Computed values

Q: What does PET-OMAD-S (machine-learned potential) give for CuLaSnAsP (No. 8)?
A: The E_f is -0.50 eV atom⁻¹.

Q: What does r2SCAN+SOC give for niobium tribromide (No. 2)?
A: The spin-splitting energy ΔE (VB) is 0.00 meV, the valence-band spin-splitting constant is 0.00 eV Å, the conduction-band spin splitting is 0.00 meV and the spin-splitting coefficient α for conduction electrons is 0.00 eV Å.

Task: estimate the HISS result for LiNbO3-type ZnTiO3 (R3c).
Answer: calculated widest band gap in the vicinity of the Fermi level 5.389 eV and calculated energy of the lowest unoccupied state relative to the highest occupied state 5.389 eV
Experimentally, ZnTiO3 (R-3) has a band gap of 3.1 eV.

Task: estimate the r2SCAN result for MoPrO4Br (No. 2).
Answer: me* 1.40 m_e

Task: estimate the r2SCAN+rVV10 result for K3Ce3PaS8 (R-3m).
Answer: calculated smallest valence-to-conduction band separation at the same k-point 0.52 eV and calculated electronic band gap Eg with SOC included 0.40 eV

Q: What does r2SCAN+SOC give for electrons in the conduction band of SnHgCu2Te3Se (No. 8) (remark: The undoped crystal's own electrons and holes change the coefficient by 10 μV/K or more up to 10¹⁹ per cm³ at 300 K, up to 10²⁰ at 600 K and up to 10²⁰ at 900 K, and the second set's often at heavier doping and lower temperature too. Those values, of which some even have their sign reversed, hang on the overlap, and on giving electrons and holes the same relaxation time. r2SCAN can close a real gap. HSE06 gives these bands a gap of 0.15 eV)?
A: The peak thermoelectric power factor per relaxation time at 300 K is 2.5 ×10¹⁰ W/(m K² s), the peak thermoelectric power factor per relaxation time at 600 K is 8.6 ×10¹⁰ W/(m K² s) and the peak thermoelectric power factor per relaxation time at 900 K is 16 ×10¹⁰ W/(m K² s).

Q: What does PBEsol give for AgMgP (No. 216) (remark: without LO-TO splitting)?
A: The highest-frequency Γ mode without LO–TO splitting is 272 cm-1.

Task: estimate the r2SCAN+rVV10 with HSE06 band edges result for interstitial Al in h-BN (P63/mmc) (remark: further charges may be stable).
Answer: transition level (3+/+) above Ev 1.62 eV, transition level (3+/+) below Ec 3.89 eV, donor level (+/0) above Ev 3.99 eV, donor level (+/0) below Ec 1.53 eV, acceptor level (0/-) above Ev 4.76 eV and acceptor level (0/-) below Ec 0.76 eV

Task: estimate the HSE06+SOC result for Al0.5625Ga0.4375As0.75P0.25/GaP on GaP(001).
Answer: band offset CBM(GaP) − CBM(Al0.5625Ga0.4375As0.75P0.25) 0.297 eV, band offset VBM(Al0.5625Ga0.4375As0.75P0.25) − VBM(GaP) 0.233 eV, calculated Eg(Al0.5625Ga0.4375As0.75P0.25) 1.689 eV and calculated Eg(GaP) 2.218 eV

Task: estimate the r2SCAN result for ZnAu2Ni (No. 225).
Answer: D(EF) 0.44 per eV per atom

Q: What does r2SCAN and r2SCAN+rVV10 give for SrGe3Se4 (No. 6)?
A: The high-frequency dielectric constant ε∞ is 12.2, the phonon contribution to the static permittivity is 13.8, the refractive index n is 3.49, the birefringence magnitude is 0.662, the below-bandgap Fresnel reflectance is 0.308 and the optical polarizability is 37.1 Å³ per formula unit.

Task: estimate the HSE12s result for NiFe3Mn(11-20) (No. 160) (thickness t = 4.8 Å) (remark: doubtful: it includes the strain energy of another functional's geometry).
Answer: specific surface energy 0.30 J m-2

Q: What does PBEsol, with HSE06's band energies give for Ag3YSe3 (No. 148) (carriers: electrons)?
A: The electron mobility along the highest-mobility axis (full matrix elements) is 450 cm²/Vs, the basal-plane electron mobility (tetragonal, trigonal or hexagonal crystal) is 340 cm²/Vs, the c-axis electron mobility (tetragonal, trigonal or hexagonal) is 450 cm²/Vs, the electron weighted mobility μw (mobility × DOS mass^(3/2)) is 28 cm²/Vs, the electron momentum relaxation time is 39 fs and the thermopower magnitude at an electron density of 10¹⁸ cm⁻³ from the same model is 250 μV K⁻¹.

Q: What does EAM (force field) give for AuZr (No. 123)?
A: The volume per atom is 21.2 Å³ per atom.

Task: estimate the r2SCAN+rVV10 shifted to the HSE06 gap result for AlInMnSe4 (No. 82).
Answer: calculated absorption onset energy minus bandgap 0.09 eV, optical absorption edge at 10 μm⁻¹ (direct transitions only) 3.31 eV, direct-transition absorption coefficient α(589 nm) 0.00 per μm and ideal solar conversion efficiency of a 0.5 micron thick PV cell without phonon-assisted absorption 9.5 %

Q: What does HSE06+SOC give for electrons in the conduction band of ZnBaB2O5 (No. 5)?
A: The peak thermoelectric power factor per relaxation time at 300 K is 3.0 ×10¹⁰ W/(m K² s), the peak thermoelectric power factor per relaxation time at 600 K is 8.3 ×10¹⁰ W/(m K² s) and the peak thermoelectric power factor per relaxation time at 900 K is 15 ×10¹⁰ W/(m K² s).